Computed values

crystal, space group, method, remark, result
Cs₂PdSn₆, P6̄2m, r2SCAN+rVV10, -, "plasma frequency along the direction where it is highest 4.87 eV; ω_p,max/ω_p,mid 4.8"
Li₂MnI₄, I4̄2m, r2SCAN+rVV10, -, ΔH_f -1.10 eV/atom
Fe2CrVO6, R3, r²SCAN, -, D_calc 5.20 g/cm^3; energy relative to the most stable decomposition products 20 meV/atom; energy of cohesion 5.56 eV/atom
Pt6LiPd3, Pm, DFT-LDA, doubtful: it includes the strain energy of another functional's geometry, mixing energy relative to Pt₃Pd₂ and Pt₃Li₂ in the R3̄m structure -23.76 meV/atom